We ran r2SCAN on LiLaOS [P4/nmm] and found that its cell volume V is 140.6 Å³ and its number of formula units Z is 2.
We ran r2SCAN+U+rVV10 on NiTeO3 [Pnma] and found that its unit-cell volume (20 atoms) is 231.0 Å³.